{"compound": "LaRu2SiAs", "space_group": "I4mm, No. 107", "method": "r²SCAN", "unit cell volume (Z = 2) [Å³]": 182.0}
{"compound": "Ba2HgBiAs", "space_group": "Cmc2_1, No. 36", "method": "r²SCAN+rVV10", "unit-cell volume (20 atoms) [Å³]": 706.2, "volume per atom [Å³]": 35.31}
{"compound": "TaNb3C4", "space_group": "Imm2, No. 44", "method": "PBEsol", "unit-cell volume [Å³]": 181.4, "number of atoms in the cell": 16}
{"compound": "zirconium", "space_group": "Fm-3m, No. 225", "method": "PET-OMat-S (machine-learned potential)", "unit cell volume (4 atoms) [Å³]": 92.75, "volume per atom [Å³]": 23.19}
{"compound": "B2 CdAu", "space_group": "Pm-3m", "method": "PBEsol", "unit cell volume [Å³]": 36.70, "number of formula units Z": 1}
{"compound": "Ta3CoBi", "space_group": "P2_1/m, No. 11", "method": "PET-OMat-S (machine-learned potential)", "volume of the unit cell [Å³]": 188.1, "number of formula units Z": 2, "volume per atom [Å³]": 18.81}
{"compound": "GaInO3", "space_group": "R-3", "method": "MACE-MPA-0+D3(BJ) (machine-learned potential)", "cell volume V (hexagonal axes, Z = 6) [Å³]": 340.2, "volume per atom [Å³]": 11.34}
{"compound": "Ti2PtPdGa2", "space_group": "P-6m2", "method": "PBEsol", "conventional cell volume [Å³]": 89.17, "number of formula units Z": 1}
{"compound": "LiGdO2", "space_group": "Pnma, No. 62", "method": "rigid-ion Morse (force field)", "volume of the conventional unit cell [Å³]": 205.1, "number of formula units Z": 4, "volume per atom [Å³]": 12.82}
{"compound": "α-ThSi2-type lanthanum disilicide", "space_group": "I4_1/amd, No. 141", "method": "BEEF-vdW", "unit-cell volume [Å³]": 260.4, "number of formula units Z": 4}
{"compound": "Ag2Al", "space_group": "Cm, No. 8", "method": "PET-MAD-S 1.6 (machine-learned potential)", "conventional cell volume (12 atoms) [Å³]": 198.7}
{"compound": "MgCdPb2N4", "space_group": "I-4, No. 82", "method": "LDA", "unit cell volume (16 atoms) [Å³]": 244.2, "volume per atom [Å³]": 15.26}